Calculated properties

Mn₃NaTe₄ (#166) / r²SCAN (remark: the magnetic order is undecided) / net moment 0.00 μB/formula unit
LiO₄Ti₂ spinel / optB86b-vdW / total magnetic moment 0.00 μB/formula unit
Fe6Cu3PdRu2 (P4/mmm) / r²SCAN (remark: another spin order may be lower) / total magnetic moment per formula unit 16.71 Bohr magnetons
Si17P10S3 (Pm) / r²SCAN / total magnetic moment per formula unit 0.00 Bohr magnetons
IrSbS (Pca21) / r²SCAN / total spin moment per formula unit 0.00 μB
S₄Se₂V₂Zr (#164) / LDA (remark: another spin order may be lower) / net magnetic moment 1.15 μB/formula unit
Cd₃Te₄ (#166) / r2SCAN+rVV10 / M_tot 0.00 μB per formula unit
CN₂Na₇ (#164) / r²SCAN / net moment per formula unit 0.00 μB
N₂Se₂Zr₃ (#194) / r²SCAN / net magnetic moment 0.00 μB per formula unit
CeCo₃P₂ (#191) / r²SCAN (remark: the magnetic order is undecided) / magnetic moment per formula unit 0.70 μB
aluminum sulfide (Al₂S₃) (#166) / r2SCAN+D4 / total spin moment per formula unit 0.00 μB
BaKN₃W (#64) / HSE / total spin moment per formula unit 0.00 μB
Cd2(PO4)(OH) (Cc) / r2SCAN+rVV10 / M_tot 0.00 μB per formula unit
FIn₂NSr₆ (#139) / r²SCAN / net magnetic moment 0.00 μB/formula unit
IrS₆Sn₂Tl (#12) / r2SCAN+rVV10 / magnetic moment per formula unit 0.00 μB
MoO2Cl2 (Fmm2) / vdW-DF3-opt2 / M_tot 0.00 μB per formula unit